Simulation summary

Compound	Symmetry	Method	Valley splitting of the valence edge in HSE06 [meV]	Share of Rashba's pattern in the conduction edge's spins in HSE06 [%]	Share of Rashba's pattern in the valence edge's spins in HSE06 [%]
AlPS₄	P-42c	HSE06 with spin-orbit coupling	0.000	0.00	0.00